Calculated properties

Task: estimate the r2SCAN result for the point defect Mg<sub>Cd</sub><sup>0</sup> (site 2 of 2) in magnesium cadmium zinc oxide (Mg<sub>2</sub>CdZnO<sub>4</sub>) [Pm] (32 atoms/cell).
Answer: average outward movement of the atoms coordinating the defect site -0.175 Å and maximum change in position of a host atom 0.206 Å

Task: estimate the r2SCAN result for a neutral Na vacancy in Na [Im-3m] (32-atom cell) (remark: doubtful).
Answer: average outward movement of the atoms coordinating the defect site -0.215 Å

Task: estimate the HSE06 result for the point defect V<sub>S</sub><sup>0</sup> (site 4 of 5) in Zn<sub>8</sub>S<sub>5</sub>Te<sub>3</sub> [Cm] (32 atoms/cell).
Answer: average outward movement of the atoms coordinating the defect site 0.061 Å and maximum change in position of a host atom 0.677 Å

Q: What does r2SCAN give for a neutral O vacancy (site 2 of 3) in CaBiO3 [C2/c] (40-atom cell)?
A: The average outward movement of the atoms coordinating the defect site is 0.089 Å and the maximum change in position of a host atom is 0.722 Å.

Q: What does r2SCAN give for the point defect Zn<sub>Zr</sub><sup>0</sup> (next to 1 Hf, 12 Zn and 3 Zr) in Hf-Zr-Nb-Zn compound HfZr<sub>2</sub>NbZn<sub>8</sub> [Cm] (36 atoms/cell)?
A: The average outward movement of the atoms coordinating the defect site is -0.001 Å and the maximum change in position of a host atom is 0.149 Å.

Task: estimate the PBEsol result for the point defect V<sub>S</sub><sup>0</sup> (site 7 of 7) in Pb<sub>4</sub>Sn<sub>4</sub>S<sub>7</sub>Se [Pm] (32 atoms/cell).
Answer: average outward movement of the atoms coordinating the defect site -0.078 Å and maximum change in position of a host atom 0.174 Å

Q: What does r2SCAN give for neutral vanadium on the Ir site in V-Ir-Ga compound V<sub>6</sub>IrGa [Pm-3] (32 atoms/cell)?
A: The average outward movement of the atoms coordinating the defect site is -0.013 Å and the maximum change in position of a host atom is 0.020 Å.

Task: estimate the r2SCAN result for a neutral In vacancy (site 1 of 2) in NaScIn2Cl6 [R3] (30-atom cell).
Answer: average outward movement of the atoms coordinating the defect site 0.020 Å and maximum change in position of a host atom 0.702 Å

Q: What does r2SCAN give for the point defect Ge<sub>Si</sub><sup>0</sup> (site 7 of 7) in Ti<sub>3</sub>WGeSi<sub>7</sub> [P2] (36 atoms/cell)?
A: The average outward movement of the atoms coordinating the defect site is 0.025 Å and the maximum change in position of a host atom is 0.043 Å.

Task: estimate the HSE06 result for the point defect Vac<sub>N</sub><sup>0</sup> (site 1 of 2) in strontium vanadium nitride (Sr<sub>3</sub>VN<sub>3</sub>) [Cmcm] (28 atoms/cell).
Answer: average outward movement of the atoms coordinating the defect site 0.217 Å and maximum change in position of a host atom 0.217 Å

Task: estimate the r2SCAN result for the point defect Mg<sub>Fe</sub><sup>0</sup> in Mg-Fe-Ga compound Mg<sub>2</sub>FeGa<sub>3</sub> [P6<sub>3</sub>/mmc] (36 atoms/cell).
Answer: average outward movement of the atoms coordinating the defect site 0.135 Å and maximum change in position of a host atom 0.142 Å

Q: What does r2SCAN give for the point defect Si<sub>Pd</sub><sup>0</sup> (3-fold site) in ruthenium platinum palladium silicide (Ru<sub>3</sub>PtPd<sub>2</sub>Si<sub>3</sub>) [Pm] (36 atoms/cell) (remark: doubtful: the cell, or its vacuum, may be too small for this result)?
A: The average outward movement of the atoms coordinating the defect site is 0.319 Å and the maximum change in position of a host atom is 0.620 Å.

Q: What does r2SCAN give for the point defect V<sub>N</sub><sup>0</sup> (next to 2 Al and 2 Ga) in Ga<sub>3</sub>AlN<sub>2</sub>As<sub>2</sub> [Pm] (32 atoms/cell)?
A: The average outward movement of the atoms coordinating the defect site is -0.209 Å and the maximum change in position of a host atom is 1.743 Å.

Task: estimate the PBEsol result for a neutral Co-site vacancy in CeCo2P2 (cerium cobalt phosphide) [I4/mmm] (25 atoms per supercell).
Answer: average outward movement of the atoms coordinating the defect site -0.090 Å and maximum change in position of a host atom 0.090 Å

Task: estimate the HSE06 result for the point defect Y<sub>Li</sub><sup>0</sup> in lithium yttrium fluoride (LiYF<sub>4</sub>) [I4<sub>1</sub>/a] (24 atoms/cell).
Answer: average outward movement of the atoms coordinating the defect site 0.021 Å and maximum change in position of a host atom 0.897 Å

Task: estimate the r2SCAN+D3(BJ) result for the point defect V<sub>S</sub><sup>0</sup> (site 2 of 5) in hafnium zirconium sulfide (Hf<sub>4</sub>ZrS<sub>10</sub>) [P-3m1] (60 atoms/cell).
Answer: average outward movement of the atoms coordinating the defect site 0.067 Å and maximum change in position of a host atom 0.068 Å

Task: estimate the r2SCAN result for the point defect Sb<sub>Al</sub><sup>0</sup> (next to 4 Sb) in Al<sub>5</sub>PSb<sub>4</sub> [I-4] (40 atoms/cell).
Answer: average outward movement of the atoms coordinating the defect site 0.271 Å and maximum change in position of a host atom 0.272 Å

Q: What does r2SCAN give for the point defect V<sub>Ti</sub><sup>0</sup> in titanium phosphide (Ti<sub>4</sub>P<sub>3</sub>) [I-43d] (28 atoms/cell)?
A: The average outward movement of the atoms coordinating the defect site is -0.023 Å and the maximum change in position of a host atom is 0.099 Å.